We ran HSE06 with spin-orbit coupling, on the junction's k-mesh on rutile SnO2 [P42/mnm] and found that its calculated band gap of the junction material with spin-orbit coupling is 2.84 eV.